DFT results

r²SCAN run on tetragonal PtPdNiTa (I-4m2, #119) finished: convex hull distance ΔE_hull = 26 meV per atom, atomisation energy per atom = 6.15 eV per atom, density of states at the Fermi level = 0.37 per eV per atom, γ_bare = 3.48 mJ/(mol K²), ρ_calc = 15.67 g/cm³, DFT+SOC formation energy = -0.550 eV per atom
r²SCAN run on triclinic AlNiZr2 (P-1, #2) finished: convex hull distance ΔE_hull = 56 meV per atom, atomisation energy per atom = 5.37 eV per atom, density of states at the Fermi level = 0.72 per eV per atom, γ_bare = 6.76 mJ/(mol K²), ρ_calc = 6.22 g/cm³
PBEsol+DMFT run on tetragonal Mo2TaHf (P4/mmm, #123) finished: γel = 13.076 mJ/(mol K²)
PBEsol+DMFT run on tetragonal Al3MoZr4 (I4/mmm, #139) finished: γel = 11.536 mJ/(mol K²)